{"formula": "BeCd₃S₄", "sg": "#121", "case": "Ni incorporated on the Cd sublattice, site at 0 0 0, multiplicity 2, Wyckoff letter a", "xc": "HSE", "(0/−) charge transition level above the VBM [eV]": 2.20, "(0/−) charge transition level below the CBM [eV]": 0.51}
{"formula": "a-(ZrO₂)₀.₇₃₄(Al₂O₃)₀.₂₆₆", "xc": "r²SCAN", "remark": "a learned potential made the glass", "static dielectric constant": 18.490}
{"formula": "Co₈Ge₃Si₅", "sg": "#146", "case": "neutral interstitial B, 64-atom cell, chemical potentials of the pure elements", "xc": "r²SCAN", "ΔEf [eV]": 2.60}
{"formula": "Pm-3m Cu3Au(100) on Pnma BeAl2O4(101), fit 2", "xc": "r2SCAN+rVV10", "remark": "this method failed a lab check: work of separation", "ideal work of separation [J/m²]": 1.41}